Rh7Zn (space group Fm-3m, cubic) by MS-PBEl → volume of the unit cell (32 atoms) 436.0 Å³
BaIn2O4 (space group P21/c) by BLYP → volume of the unit cell (Z = 8) 894.3 Å³
Ge2Si3 (space group Imma) by GFN1-xTB (tight binding) → volume of the unit cell 458.3 Å³, number of formula units Z 4
La6Sn2Ge (space group Amm2) by DFT-r2SCAN → volume of the unit cell 583.4 Å³, number of formula units Z 2, volume per atom 32.41 Å³
K2HfS2F2 (space group C2/c, monoclinic) by r2SCAN+rVV10 → volume of the unit cell (Z = 4) 618.0 Å³, volume per atom 22.07 Å³
wolframite-type MnMoO4 by DFT-r2SCAN → volume of the unit cell (Z = 2) 134.0 Å³
Ba2GdTaO6 (space group Fm-3m, cubic) by SevenNet-0 (machine-learned potential) → volume of the unit cell (Z = 4) 635.0 Å³, volume per atom 15.87 Å³
IrVO4 (space group C2/m, monoclinic) by r2SCAN+U → volume of the unit cell (48 atoms) 593.3 Å³, volume per atom 12.36 Å³
BeCd4SeTe4 (space group R3m, rhombohedral) by DFT-PBEsol → volume of the unit cell (hexagonal axes, Z = 3) 913.9 Å³
ZrNbMoIr (space group F-43m) by SCAN → volume of the unit cell 269.4 Å³, number of atoms in the cell 16, volume per atom 16.84 Å³
cassiterite (SnO2) by vdW-DF-cx → volume of the unit cell (6 atoms) 76.16 Å³, volume per atom 12.69 Å³
Ga2YB3As6 (space group P3m1, trigonal) by rev-vdW-DF2 → volume of the unit cell 212.0 Å³, number of atoms in the cell 12